r²SCAN+U run on MgCrVO4 [Imma] finished: frequency of the lowest-lying optical mode = -649 cm⁻¹